Calculated properties

According to DFT (PBEsol), tetragonal MnFePtCo [P4mm] has a unit-cell volume (4 atoms) of 50.34 Å³.